formula  space group  method  result
nickel gallium silicide Ni₄Ga₃Si  #146  DFT (r2SCAN)  plasma frequency 4.20 eV; rms Fermi velocity 5.81 ×10⁵ m/s; resistivity times mean free path 16.9 ×10⁻¹⁶ Ω m²; lowest plasma frequency 4.15 eV; highest plasma frequency 4.29 eV; resistivity times mean free path along best axis 16.4 ×10⁻¹⁶ Ω m²
NdPdScTe3  P21/m  r2SCAN+rVV10  plasma frequency 0.71 eV; rms Fermi velocity 2.84 ×10⁵ m/s; resistivity times mean free path 296 ×10⁻¹⁶ Ω m²; lowest plasma frequency 0.39 eV; highest plasma frequency 0.83 eV; resistivity times mean free path along best axis 229 ×10⁻¹⁶ Ω m²
lanthanum scandium platinum phosphide La₂ScPt₇P₃  #119  DFT (r2SCAN)  plasma frequency 3.01 eV; rms Fermi velocity 4.36 ×10⁵ m/s; resistivity times mean free path 25.1 ×10⁻¹⁶ Ω m²; lowest plasma frequency 1.90 eV; highest plasma frequency 3.43 eV; resistivity times mean free path along best axis 19.3 ×10⁻¹⁶ Ω m²
nickel cobalt sulfide NiCo₄S₈  #216  DFT (r2SCAN)  plasma frequency 1.96 eV; rms Fermi velocity 2.37 ×10⁵ m/s; resistivity times mean free path 33.0 ×10⁻¹⁶ Ω m²
nickel tin germanide Ni₉SnGe₂  #123  DFT (r2SCAN)  plasma frequency 1.84 eV; rms Fermi velocity 1.84 ×10⁵ m/s; resistivity times mean free path 31.7 ×10⁻¹⁶ Ω m²; lowest plasma frequency 1.61 eV; highest plasma frequency 1.95 eV; resistivity times mean free path along best axis 28.9 ×10⁻¹⁶ Ω m²
Zr2Rh6C  Fm-3m  DFT (r2SCAN)  plasma frequency 4.10 eV; rms Fermi velocity 3.55 ×10⁵ m/s; resistivity times mean free path 11.1 ×10⁻¹⁶ Ω m²
La2Cu2Si  C2/m  DFT (r2SCAN)  plasma frequency 2.07 eV; rms Fermi velocity 2.33 ×10⁵ m/s; resistivity times mean free path 29.2 ×10⁻¹⁶ Ω m²; lowest plasma frequency 1.77 eV; highest plasma frequency 2.27 eV; resistivity times mean free path along best axis 25.3 ×10⁻¹⁶ Ω m²
lanthanum cobalt rhodium germanide LaCoRhGe₂  #119  DFT (r2SCAN)  plasma frequency 3.35 eV; rms Fermi velocity 3.71 ×10⁵ m/s; resistivity times mean free path 17.1 ×10⁻¹⁶ Ω m²; lowest plasma frequency 3.10 eV; highest plasma frequency 3.81 eV; resistivity times mean free path along best axis 14.0 ×10⁻¹⁶ Ω m²
NiAgSb6  C2/m  r2SCAN+rVV10  plasma frequency 3.65 eV; rms Fermi velocity 5.21 ×10⁵ m/s; resistivity times mean free path 20.8 ×10⁻¹⁶ Ω m²; lowest plasma frequency 3.43 eV; highest plasma frequency 3.90 eV; resistivity times mean free path along best axis 18.2 ×10⁻¹⁶ Ω m²
hafnium cobalt silicide HfCoSi  #63  DFT (r2SCAN)  plasma frequency 4.15 eV; rms Fermi velocity 5.01 ×10⁵ m/s; resistivity times mean free path 14.7 ×10⁻¹⁶ Ω m²; lowest plasma frequency 2.61 eV; highest plasma frequency 5.61 eV; resistivity times mean free path along best axis 8.22 ×10⁻¹⁶ Ω m²
Cr2Mn21C6  P1  DFT (r2SCAN)  plasma frequency 0.71 eV; rms Fermi velocity 0.72 ×10⁵ m/s; resistivity times mean free path 77.1 ×10⁻¹⁶ Ω m²; lowest plasma frequency 0.63 eV; highest plasma frequency 0.82 eV; resistivity times mean free path along best axis 61.8 ×10⁻¹⁶ Ω m²
ZnPt3O8  R-3m  r2SCAN+rVV10  plasma frequency 1.82 eV; rms Fermi velocity 2.33 ×10⁵ m/s; resistivity times mean free path 37.1 ×10⁻¹⁶ Ω m²; lowest plasma frequency 0.98 eV; highest plasma frequency 2.12 eV; resistivity times mean free path along best axis 28.3 ×10⁻¹⁶ Ω m²
intermetallic Zr₂Ta  #12  DFT (r2SCAN)  plasma frequency 3.63 eV; rms Fermi velocity 3.52 ×10⁵ m/s; resistivity times mean free path 14.3 ×10⁻¹⁶ Ω m²; lowest plasma frequency 2.81 eV; highest plasma frequency 4.27 eV; resistivity times mean free path along best axis 10.6 ×10⁻¹⁶ Ω m²
intermetallic NiIr₂  #164  DFT (r2SCAN)  plasma frequency 6.82 eV; rms Fermi velocity 4.73 ×10⁵ m/s; resistivity times mean free path 5.69 ×10⁻¹⁶ Ω m²; lowest plasma frequency 5.54 eV; highest plasma frequency 7.37 eV; resistivity times mean free path along best axis 4.88 ×10⁻¹⁶ Ω m²
Cr₄GaC₂S  #187  DFT (r2SCAN)  plasma frequency 1.74 eV; rms Fermi velocity 2.39 ×10⁵ m/s; resistivity times mean free path 52.7 ×10⁻¹⁶ Ω m²; lowest plasma frequency 0.36 eV; highest plasma frequency 2.11 eV; resistivity times mean free path along best axis 36.5 ×10⁻¹⁶ Ω m²
cerium nickel silicide CeNi₅Si₂  #71  DFT (r2SCAN)  plasma frequency 2.62 eV; rms Fermi velocity 2.28 ×10⁵ m/s; resistivity times mean free path 18.5 ×10⁻¹⁶ Ω m²; lowest plasma frequency 2.35 eV; highest plasma frequency 2.80 eV; resistivity times mean free path along best axis 16.0 ×10⁻¹⁶ Ω m²
intermetallic Ca₂PdPt₂  #15  DFT (r2SCAN)  plasma frequency 3.07 eV; rms Fermi velocity 4.71 ×10⁵ m/s; resistivity times mean free path 26.7 ×10⁻¹⁶ Ω m²; lowest plasma frequency 2.50 eV; highest plasma frequency 3.75 eV; resistivity times mean free path along best axis 17.7 ×10⁻¹⁶ Ω m²
zirconium nitride Zr₃N  #167  DFT (r2SCAN)  plasma frequency 3.00 eV; rms Fermi velocity 2.84 ×10⁵ m/s; resistivity times mean free path 16.0 ×10⁻¹⁶ Ω m²; lowest plasma frequency 2.70 eV; highest plasma frequency 3.52 eV; resistivity times mean free path along best axis 12.0 ×10⁻¹⁶ Ω m²
SrRh2P4  I4/mmm  DFT (r2SCAN)  plasma frequency 4.46 eV; rms Fermi velocity 6.25 ×10⁵ m/s; resistivity times mean free path 16.1 ×10⁻¹⁶ Ω m²; lowest plasma frequency 3.61 eV; highest plasma frequency 4.82 eV; resistivity times mean free path along best axis 13.7 ×10⁻¹⁶ Ω m²
cerium magnesium silicide Ce₆Mg₂₃Si  #225  DFT (r2SCAN)  plasma frequency 1.98 eV; rms Fermi velocity 2.44 ×10⁵ m/s; resistivity times mean free path 35.1 ×10⁻¹⁶ Ω m²; spin polarisation of current 6 %
intermetallic Ti₂Co₂Ga  #127  DFT (r2SCAN)  plasma frequency 3.53 eV; rms Fermi velocity 2.72 ×10⁵ m/s; resistivity times mean free path 12.0 ×10⁻¹⁶ Ω m²; lowest plasma frequency 3.13 eV; highest plasma frequency 4.21 eV; resistivity times mean free path along best axis 10.2 ×10⁻¹⁶ Ω m²
intermetallic MgRh₂In₂  #74  DFT (r2SCAN)  plasma frequency 4.54 eV; rms Fermi velocity 7.26 ×10⁵ m/s; resistivity times mean free path 18.2 ×10⁻¹⁶ Ω m²; lowest plasma frequency 3.93 eV; highest plasma frequency 5.22 eV; resistivity times mean free path along best axis 14.3 ×10⁻¹⁶ Ω m²
yttrium gallium telluride Y₄Ga₂Te  #122  DFT (r2SCAN)  plasma frequency 0.86 eV; rms Fermi velocity 2.29 ×10⁵ m/s; resistivity times mean free path 187 ×10⁻¹⁶ Ω m²; lowest plasma frequency 0.83 eV; highest plasma frequency 0.90 eV; resistivity times mean free path along best axis 159 ×10⁻¹⁶ Ω m²
intermetallic Rh₂Bi₅  #15  r2SCAN+rVV10  plasma frequency 3.24 eV; rms Fermi velocity 4.39 ×10⁵ m/s; resistivity times mean free path 22.4 ×10⁻¹⁶ Ω m²; lowest plasma frequency 2.78 eV; highest plasma frequency 3.85 eV; resistivity times mean free path along best axis 16.6 ×10⁻¹⁶ Ω m²